{"compound": "NiMnSe2(10-12) slab", "space_group": "P-3m1", "system": "Se termination above NiMn", "method": "r2SCAN", "WF [eV]": 4.9}
{"compound": "Zr2NbSe4", "space_group": "C2/m", "method": "r2SCAN", "Nb–Se nearest-neighbor distance [Å]": 2.65, "Zr–Se nearest-neighbor distance [Å]": 2.68}
{"compound": "cubic GeSe", "system": "neutral Se-site vacancy, Se-rich conditions", "method": "r2SCAN", "remark": "Another defect let the crystal relax to a form that is 14 meV per atom lower, so the crystal is unstable at 0 K, and these numbers are for the undistorted form", "unrelaxed defect formation energy [eV]": 2.50, "ΔM_net [Bohr magnetons]": 0.0}
{"compound": "Al(SO4)F", "space_group": "C2/c", "method": "r2SCAN", "energy above the convex hull [meV/atom]": 0.0, "cohesive energy [eV atom⁻¹]": 5.06, "density [g/cm3]": 3.08}
{"compound": "NaCu3Ru4O12", "space_group": "Im-3", "method": "HSE06", "computed energy gap [eV]": 0.0}
{"compound": "Ag3Sc3SnSe8", "space_group": "R-3m", "method": "r2SCAN", "cell volume per atom [Å³ per atom]": 23}
{"compound": "CoCuAl", "space_group": "Imma", "method": "MS-PBEl", "computed energy gap [eV]": 0.0}
{"compound": "TaO", "space_group": "Pm-3m", "method": "G0W0@r²SCAN", "G0W0 quasiparticle lifetime of electrons 2 eV above the Fermi level [fs]": 4.5, "electron λ_inel (2 eV, G₀W₀) [nm]": 2.0, "electron λ_inel (5 eV, G₀W₀) [nm]": 1.0, "hot-hole lifetime at 2 eV (G0W0) [fs]": 7.1, "inelastic mean free path (IMFP) of 2 eV holes from G₀W₀ [nm]": 3.3}